Computed values

Formula  Space group  Functional  Result
NiPt2Se4  No. 227  r2SCAN  localized surface plasmon resonance quality factor −ε1/ε2 at 633 nm 0.27; fraction of incident sunlight absorbed by an opaque specimen 45 %; daylight transmittance of a 10 nm film 31 %; average interband ε₂ between 800 and 2500 nm 29
CeMgTl  No. 189  r2SCAN  localized surface plasmon resonance quality factor −ε1/ε2 at 633 nm 0.10; fraction of incident sunlight absorbed by an opaque specimen 42 %; daylight transmittance of a 10 nm film 21 %; spectral width of the hyperbolic regime 0.00 eV; average interband ε₂ between 800 and 2500 nm 34
Ca5In2  No. 72  r2SCAN  localized surface plasmon resonance quality factor −ε1/ε2 at 633 nm 0.40; fraction of incident sunlight absorbed by an opaque specimen 42 %; daylight transmittance of a 10 nm film 32 %; spectral width of the hyperbolic regime 0.00 eV; average interband ε₂ between 800 and 2500 nm 31